Computed values

Crystal	Space group	Method	Remark	Density of states N(E) averaged over approximately E_F ± 0.2 eV [states/eV per atom]
Au5AgGa	No. 123	PBEsol	doubtful	0.351